## Al2Co3Y (P6/mmm)
r2SCAN results
yttrium 4d occupation number per atom: 2.2
normalized first moment of the occupied Y 4d projected density of states about EF: -2.26 eV
cobalt 3d occupation number per atom: 7.9
normalized first moment of the occupied Co 3d projected density of states about EF: -2.01 eV
aluminum 3p occupation number per atom: 2.4
normalized first moment of the occupied Al 3p projected density of states about EF: -3.29 eV

## Ge2IrZr6 (P-62m), Ir-193 Mossbauer data
r2SCAN results
iridium isomer shift referenced to metallic iridium: 2.82 mm/s